Calculated properties

Compound, Space group, Method, "Volume dependence of the magnetic moment, ∂ln m/∂ln V", Bulk modulus [GPa]
NbTi3S6, No. 148, DFT-r2SCAN, 5.10, 78.6
ZnCoZrSc, No. 99, DFT-r2SCAN, 1.06, 103